TiRh [P4/mmm] by mBEEF → unit-cell volume (Z = 1) 29.12 Å³, volume per atom 14.56 Å³
Pd4Au [Immm] by r2SCAN meta-GGA → cell volume 154.6 Å³, number of atoms in the cell 10